Calculated properties

- Al2GaSb3 (Cc), Sb_Ga center, at the chemical potential limit most favorable to the defect: r²SCAN+rVV10 with HSE06 band edges (remark: further charges may be stable) formation energy ΔEf with the Fermi level at the center of the bandgap 1.76 eV